## LuIrSi (space group Pnma)
r²SCAN results
root-mean-square Fermi velocity: 3.73 10⁵ m/s
ratio of the middle to the lowest plasma frequency: 1.3

## Fe₃Ge (space group Fm3̄m)
r²SCAN results
root-mean-square Fermi velocity: 5.01 10⁵ m/s
excess of the majority spin's squared plasma frequency over the minority's: 26.3 eV²

## Ba4AlSi3 (space group Amm2)
r²SCAN results
root-mean-square Fermi velocity: 2.46 10⁵ m/s

## CsGa₇ (space group R3̄m)
r²SCAN results
root-mean-square Fermi velocity: 5.30 10⁵ m/s
ratio of the middle to the lowest plasma frequency: 3.2